DFT results

BiHgO2Cl [P21/m, #11] by r²SCAN+rVV10 shifted to the HSE06 gap => long-wavelength index of refraction 2.20, electronic contribution to the dielectric constant 4.84, refractive index at 589 nm 2.29, long-wavelength birefringence 0.101, optical anisotropy Δn (589 nm) 0.098, V-number 16
silver(I) disulfate [P-1, #2] by r²SCAN shifted to the HSE06 gap => long-wavelength index of refraction 1.72, electronic contribution to the dielectric constant 2.94, refractive index at 589 nm 1.73, long-wavelength birefringence 0.014, optical anisotropy Δn (589 nm) 0.014, V-number 60
K2Li2PbO4 [C2/m, #12] by r²SCAN shifted to the HSE06 gap => long-wavelength index of refraction 1.90, electronic contribution to the dielectric constant 3.60, refractive index at 589 nm 1.96, long-wavelength birefringence 0.093, optical anisotropy Δn (589 nm) 0.109, V-number 16
NbI2Br2 [Immm, #71] by r²SCAN+rVV10 shifted to the HSE06 gap => long-wavelength index of refraction 2.60, electronic contribution to the dielectric constant 6.76, refractive index at 589 nm 3.14, long-wavelength birefringence 0.220, optical anisotropy Δn (589 nm) 0.357, direct absorption edge (α = 1 μm⁻¹) 1.98 eV
CaAgPaS4 [Imma, #74] by r²SCAN+rVV10 shifted to the HSE06 gap => long-wavelength index of refraction 2.43, electronic contribution to the dielectric constant 5.91, refractive index at 589 nm 2.63, long-wavelength birefringence 0.162, optical anisotropy Δn (589 nm) 0.187, V-number 7.4
LaGaPoO6 [P-31c, #163] by r²SCAN shifted to the HSE06 gap => long-wavelength index of refraction 2.01, electronic contribution to the dielectric constant 4.02, refractive index at 589 nm 2.07, long-wavelength birefringence 0.055, optical anisotropy Δn (589 nm) 0.065, V-number 21
Rb4PoS [R-3m, #166] by r²SCAN+rVV10 shifted to the HSE06 gap => long-wavelength index of refraction 1.90, electronic contribution to the dielectric constant 3.60, refractive index at 589 nm 2.05, long-wavelength birefringence 0.013, optical anisotropy Δn (589 nm) 0.001, direct absorption edge (α = 1 μm⁻¹) 2.34 eV
Rb2KHgF6 [P-1, #2] by r²SCAN shifted to the HSE06 gap => long-wavelength index of refraction 1.57, electronic contribution to the dielectric constant 2.47, refractive index at 589 nm 1.58, long-wavelength birefringence 0.161, optical anisotropy Δn (589 nm) 0.197, direct absorption edge (α = 1 μm⁻¹) 1.72 eV
RbNaZrBr6 [P-31c, #163] by r²SCAN+rVV10 shifted to the HSE06 gap => long-wavelength index of refraction 1.80, electronic contribution to the dielectric constant 3.25, refractive index at 589 nm 1.86, long-wavelength birefringence 0.003, optical anisotropy Δn (589 nm) 0.004, V-number 18
C6H6Cl2KNO3S [P21/c, #14] by r²SCAN+rVV10 shifted to the HSE06 gap => long-wavelength index of refraction 1.74, electronic contribution to the dielectric constant 3.04, refractive index at 589 nm 1.78, long-wavelength birefringence 0.160, optical anisotropy Δn (589 nm) 0.184, V-number 29
Cs2UO2(P2O7) [Pmmn, #59] by r²SCAN shifted to the HSE06 gap => long-wavelength index of refraction 1.64, electronic contribution to the dielectric constant 2.71, refractive index at 589 nm 1.66, long-wavelength birefringence 0.064, optical anisotropy Δn (589 nm) 0.059, V-number 48
Rb3Hg2MnCl9 [P-3m1, #164] by r²SCAN+U+rVV10 shifted to the HSE06 gap => long-wavelength index of refraction 1.90, electronic contribution to the dielectric constant 3.61, refractive index at 589 nm 2.01, long-wavelength birefringence 0.007, optical anisotropy Δn (589 nm) 0.032, direct absorption edge (α = 1 μm⁻¹) 2.55 eV
Ra2PoSe2 [I4/mmm, #139] by r²SCAN+rVV10 shifted to the HSE06 gap => long-wavelength index of refraction 2.59, electronic contribution to the dielectric constant 6.70, refractive index at 589 nm 2.89, long-wavelength birefringence 0.677, optical anisotropy Δn (589 nm) 0.994, direct absorption edge (α = 1 μm⁻¹) 2.45 eV
RbSnBr2F [P21/m, #11] by r²SCAN+rVV10 shifted to the HSE06 gap => long-wavelength index of refraction 2.02, electronic contribution to the dielectric constant 4.08, refractive index at 589 nm 2.11, long-wavelength birefringence 0.304, optical anisotropy Δn (589 nm) 0.372, V-number 15
Cr2VO5 [I41/amd, #141] by r²SCAN+U shifted to the HSE06 gap => long-wavelength index of refraction 2.29, electronic contribution to the dielectric constant 5.24, refractive index at 589 nm 2.47, long-wavelength birefringence 0.238, optical anisotropy Δn (589 nm) 0.354, direct absorption edge (α = 1 μm⁻¹) 2.81 eV
ZnMn2GeO6 [R3, #146] by r²SCAN+U shifted to the HSE06 gap => long-wavelength index of refraction 2.44, electronic contribution to the dielectric constant 5.95, refractive index at 589 nm 3.45, long-wavelength birefringence 0.054, optical anisotropy Δn (589 nm) 0.320, direct absorption edge (α = 1 μm⁻¹) 1.99 eV
ScGaS2 [P63/mmc, #194] by r²SCAN shifted to the HSE06 gap => long-wavelength index of refraction 2.89, electronic contribution to the dielectric constant 8.35, refractive index at 589 nm 3.19, long-wavelength birefringence 0.168, optical anisotropy Δn (589 nm) 0.239, direct absorption edge (α = 1 μm⁻¹) 2.63 eV
C14H10S5 [P-1] by r²SCAN+rVV10 shifted to the HSE06 gap => long-wavelength index of refraction 1.98, electronic contribution to the dielectric constant 3.93, refractive index at 589 nm 2.06, long-wavelength birefringence 0.499, optical anisotropy Δn (589 nm) 0.576, V-number 15
C13H17ClN4O4 [P21, #4] by r²SCAN+rVV10 shifted to the HSE06 gap => long-wavelength index of refraction 1.72, electronic contribution to the dielectric constant 2.94, refractive index at 589 nm 1.75, long-wavelength birefringence 0.244, optical anisotropy Δn (589 nm) 0.277, V-number 28
C7H8BiBr3Te [P21/c, #14] by r²SCAN+rVV10 shifted to the HSE06 gap => long-wavelength index of refraction 2.10, electronic contribution to the dielectric constant 4.42, refractive index at 589 nm 2.23, long-wavelength birefringence 0.087, optical anisotropy Δn (589 nm) 0.167, V-number 10
NaPbInCl6 [P-31c, #163] by r²SCAN+rVV10 shifted to the HSE06 gap => long-wavelength index of refraction 1.88, electronic contribution to the dielectric constant 3.53, refractive index at 589 nm 1.93, long-wavelength birefringence 0.014, optical anisotropy Δn (589 nm) 0.015, V-number 23
BaIn2Si3O10 [P21/m, #11] by r²SCAN shifted to the HSE06 gap => long-wavelength index of refraction 1.74, electronic contribution to the dielectric constant 3.02, refractive index at 589 nm 1.76, long-wavelength birefringence 0.008, optical anisotropy Δn (589 nm) 0.009, V-number 56
Cs2MoO2F4 [Cmc21] by r²SCAN shifted to the HSE06 gap => long-wavelength index of refraction 1.68, electronic contribution to the dielectric constant 2.84, refractive index at 589 nm 1.71, long-wavelength birefringence 0.176, optical anisotropy Δn (589 nm) 0.194, V-number 40
Ba2SrSc2O6 [I4/mmm, #139] by r²SCAN shifted to the HSE06 gap => long-wavelength index of refraction 1.94, electronic contribution to the dielectric constant 3.78, refractive index at 589 nm 1.98, long-wavelength birefringence 0.029, optical anisotropy Δn (589 nm) 0.032, V-number 35